| Compound | Symmetry | Case | Theory | Remark | Result |
|---|---|---|---|---|---|
| orthorhombic FePS | Pmn2_1 | - | DFT-r2SCAN | - | max. phonon frequency 456 cm^-1; first moment of the normalized phonon density of states 316 cm^-1; Debye temperature from the mean phonon frequency 607 K; largest frequency gap in the phonon band structure 0 cm^-1; phonon zero-point energy EZP 58.9 meV atom⁻¹; constant-volume specific heat capacity at 298 K 0.516 J/(g K) |
| monoclinic LaCuAg2 | C2/c | - | DFT-r2SCAN | - | imaginary part of the interband dielectric function at 3 eV 10; imaginary part of the interband dielectric function at 5 eV 6.1 |
| triclinic MnAl2Se3S | P1 | - | DFT-r2SCAN | - | largest magnetic moment from the spin density integrated over an atomic sphere 4.24 μ_B |
| trigonal InSiO3 | P-31m | C dopant on an O site, at the chemical potential limit most favorable to the defect | r2SCAN with HSE06 band edges | - | formation energy in the +2 charge state with the Fermi level at the valence band maximum 1.70 eV; formation energy in the +1 charge state with the Fermi level at the valence band maximum 4.46 eV; formation energy in the 0 charge state with the Fermi level at the valence band maximum 5.62 eV; formation energy in the -1 charge state with the Fermi level at the valence band maximum 7.71 eV |
| triclinic ordered AgCd0.5Zn1.5GaS4 | P1 | - | DFT-r2SCAN | - | maximum e33 over all directions 0.27 C m⁻²; largest longitudinal piezoelectric modulus d 3.9 pC/N; maximum shear piezoelectric coefficient d 7.3 pC/N; magnitude of the hydrostatic piezoelectric coefficient dh 0.7 pC/N; maximum longitudinal piezoelectric voltage coefficient g33* 48.5 mV m/N; max. coupling kt² 0.7 % |
| KZrS2 | R-3m | - | DFT-r2SCAN | - | formation energy from the elements -1.76 eV/atom |
| chalcopyrite CdGeAs2 | I-42d | (103) surface | r2SCAN+rVV10 | - | surface energy σ 0.75 J m-2 |
| tetragonal SrMn2V2O8 | I4_1cd | - | r2SCAN+U | - | V/N 12.9 Å³/atom |
| tetragonal Cr2AlSi3 | P4mm | - | DFT-r2SCAN | the magnetic order is undecided | magnetic moment per atom 0.17 μ_B/atom |
| monoclinic In2UBr4F2 | C2/m | - | r2SCAN+rVV10 | - | formation energy from the elements -1.84 eV/atom |
| film of In (101) on TeO2 (100) | - | - | r2SCAN+rVV10 | this method failed its lab check | separation work 0.57 J m-2; work of adhesion (capped at twice the metal surface energy) 0.57 J m-2; contact angle (CA) 84 deg |
| C14H16BrNO4 | P21 | - | r2SCAN+rVV10 | - | mh* (∥ b) 1.0 m₀ |